Calculated properties

At the r2SCAN+rVV10 level, a-Zn28.1In11.6Sn4.9O55.4 (remark: a learned potential made the glass) shows a material density of 6.20 g cm⁻³. At the r2SCAN+U level, Fe2O(PO4) in C2/c shows a D_calc of 4.11 g cm⁻³ and an E_hull (compound itself excluded from the hull) of 2 meV per atom. In experiments on Fe2O(PO4) (Pnma), the density is 4.18 g/cm³ (single crystal, direct density measurement). According to hybrid DFT (HSE06), tetragonal MgCu2SnS4 in No. 111 has a D_calc of 3.974 g cm⁻³, a nearest-neighbor distance averaged over all atoms of 2.360 Å, an a of 5.537 Å, a unit-cell parameter c of 5.429 Å and a mean distance between the copper site and the 4 closest atoms of 2.337 Å. At the r2SCAN+U level, NaTlRhMo2O3(PO4)3 in P1 shows a D_calc of 4.70 g cm⁻³. At the r2SCAN+U level, monoclinic Zn2FeScO5 in No. 6 shows a D_calc of 4.96 g cm⁻³ and an E_hull (compound itself excluded from the hull) of 13 meV per atom. At the DFT (r2SCAN) level, trigonal Cs3(CN)2Cl in No. 164 shows a D_calc of 3.58 g cm⁻³, an E_hull (compound itself excluded from the hull) of 73 meV per atom and a cohesive energy of 4.36 eV atom⁻¹. According to DFT (r2SCAN), rhombohedral Zr6AlC in No. 148 has a D_calc of 5.949 g cm⁻³, a nearest-neighbor distance averaged over all atoms of 2.372 Å, an a of 8.542 Å, a unit-cell parameter c of 7.770 Å and a mean distance between the carbon site and the 6 closest atoms of 2.262 Å. At the DFT (r2SCAN) level, Ti2Ge in P4/nmm shows a D_calc of 5.70 g cm⁻³, an E_hull (compound itself excluded from the hull) of 25 meV per atom, a cohesive energy of 5.06 eV atom⁻¹ and a DOS at E_F of 0.66 per eV per atom.